Simulation summary

According to r²SCAN, Ti3WC4 in R-3m has a shear modulus of elasticity of 216 GPa, a Young's modulus (Y) of 521 GPa, a ν of 0.20, a ρ_calc of 7.67 g/cm³, a bulk modulus B of 293 GPa and a universal anisotropy index (5G_V/G_R + K_V/K_R − 6) of 0.04.

At the GGA-PBEsol level, H1 Mo4 N3 in P6_3/mmc, no. 194 shows a shear modulus of elasticity of 210 GPa and a Young's modulus (Y) of 526 GPa.

At the r²SCAN level, Mo1 O6 Te1 in R-3, no. 148 shows a shear modulus of elasticity of 104 GPa, a Young's modulus (Y) of 216 GPa, a ν of 0.04, a ρ_calc of 5.49 g/cm³, a bulk modulus B of 67.6 GPa and a universal anisotropy index (5G_V/G_R + K_V/K_R − 6) of 2.3.

According to r²SCAN, Nb2IrGa3 in P63/mmc has a shear modulus of elasticity of 91.5 GPa, a Young's modulus (Y) of 237 GPa, a ν of 0.30, a ρ_calc of 10.6 g/cm³, a bulk modulus B of 193 GPa and a universal anisotropy index (5G_V/G_R + K_V/K_R − 6) of 0.07.